{"formula": "GaTe (gallium telluride)", "sg": "C2/m, #12", "xc": "r2SCAN", "r2SCAN gap without SOC [eV]": 0.64, "expt.": "GaTe (layered, C2/m): band gap = 1.8 eV (0 K)"}
{"formula": "SnWO4 (tin tungsten oxide)", "sg": "P21/c, #14", "xc": "r2SCAN", "r2SCAN gap without SOC [eV]": 2.46, "expt.": "SnWO4 (β, P213): optical gap = 2.91 eV (powder, microcubes)"}
{"formula": "Lu(TeO3)F", "sg": "P21/m", "xc": "r2SCAN", "r2SCAN gap without SOC [eV]": 3.55}
{"formula": "ZnGa2Cl6", "sg": "C2/c", "xc": "r2SCAN", "r2SCAN gap without SOC [eV]": 3.93}
{"formula": "BaBi2Ta2O9 (barium bismuth tantalum oxide)", "sg": "Cmc21, #36", "xc": "r2SCAN", "r2SCAN gap without SOC [eV]": 2.85}
{"formula": "BaLa2TiN4 (barium lanthanum titanium nitride)", "sg": "Cmcm, #63", "xc": "r2SCAN", "r2SCAN gap without SOC [eV]": 1.38}
{"formula": "PtCr2O8 (platinum chromium oxide)", "sg": "C2/m, #12", "xc": "r2SCAN", "r2SCAN gap without SOC [eV]": 0.99}
{"formula": "Cs2TiSe4", "sg": "C2/m", "xc": "r2SCAN", "r2SCAN gap without SOC [eV]": 1.84}
{"formula": "V2FeRuAs2 (vanadium iron ruthenium arsenide)", "sg": "Pm, #6", "xc": "r2SCAN", "r2SCAN gap without SOC [eV]": 0.40}
{"formula": "K2HgZn2H6 (potassium mercury zinc hydride)", "sg": "P-1, #2", "xc": "r2SCAN", "r2SCAN gap without SOC [eV]": 3.13}
{"formula": "BaAg2TiO4 (barium silver titanium oxide)", "sg": "I222, #23", "xc": "r2SCAN", "r2SCAN gap without SOC [eV]": 1.14}
{"formula": "intermetallic YTaPt2Sn2", "sg": "Pmn21, #31", "xc": "r2SCAN", "r2SCAN gap without SOC [eV]": 0.84}
{"formula": "BaLaCuSe2S", "sg": "Cmcm, #63", "xc": "r2SCAN", "r2SCAN gap without SOC [eV]": 1.40}
{"formula": "CuMgScSe3 (copper magnesium scandium selenide)", "sg": "P21/m, #11", "xc": "r2SCAN", "r2SCAN gap without SOC [eV]": 0.71}
{"formula": "LaOSe", "sg": "Cmce", "xc": "r2SCAN", "r2SCAN gap without SOC [eV]": 0.92}
{"formula": "YAuSe2 (yttrium gold selenide)", "sg": "P-421m, #113", "xc": "r2SCAN", "r2SCAN gap without SOC [eV]": 0.67}
{"formula": "LiBiBr4 (lithium bismuth bromide)", "sg": "C2/m, #12", "xc": "r2SCAN", "r2SCAN gap without SOC [eV]": 2.62}
{"formula": "CaZnF4 (calcium zinc fluoride)", "sg": "P21/c, #14", "xc": "r2SCAN", "r2SCAN gap without SOC [eV]": 5.63}
{"formula": "Ba2PtSe (barium platinum selenide)", "sg": "P4/mmm, #123", "xc": "r2SCAN", "r2SCAN gap without SOC [eV]": 1.56}
{"formula": "C12H12N4", "sg": "P21/c, #14", "xc": "r2SCAN", "r2SCAN gap without SOC [eV]": 2.55}
{"formula": "AgInSiSe4", "sg": "I-4, #82", "xc": "r2SCAN", "r2SCAN gap without SOC [eV]": 1.82}
{"formula": "Sn2IF3", "sg": "Cmcm, #63", "xc": "r2SCAN", "r2SCAN gap without SOC [eV]": 2.81}
{"formula": "C17H18O2", "sg": "P21, #4", "xc": "r2SCAN", "r2SCAN gap without SOC [eV]": 3.25}
{"formula": "Rb3BeF5 (rubidium beryllium fluoride)", "sg": "I4/mcm, #140", "xc": "r2SCAN", "r2SCAN gap without SOC [eV]": 6.96}
{"formula": "Ag2HfCl6", "sg": "P-31m", "xc": "r2SCAN", "r2SCAN gap without SOC [eV]": 2.93}
{"formula": "NaSr2BiO (sodium strontium bismuth oxide)", "sg": "P4/mmm, #123", "xc": "r2SCAN", "r2SCAN gap without SOC [eV]": 0.71}
{"formula": "Na2LiSc3Se6", "sg": "C2/m", "xc": "r2SCAN", "r2SCAN gap without SOC [eV]": 1.60}
{"formula": "Y3Ag3HfTe8 (yttrium silver hafnium telluride)", "sg": "R-3m, #166", "xc": "r2SCAN", "r2SCAN gap without SOC [eV]": 0.74}
{"formula": "Tl3SeF", "sg": "P21/m", "xc": "r2SCAN", "r2SCAN gap without SOC [eV]": 0.39}
{"formula": "C2H2Cs2N10", "sg": "P212121", "xc": "r2SCAN", "r2SCAN gap without SOC [eV]": 4.35}
{"formula": "NaLiCeCl6 (sodium lithium cerium chloride)", "sg": "P-31c, #163", "xc": "r2SCAN", "r2SCAN gap without SOC [eV]": 1.83}
{"formula": "C7H5CdN3S2", "sg": "P21/c, #14", "xc": "r2SCAN", "r2SCAN gap without SOC [eV]": 3.48}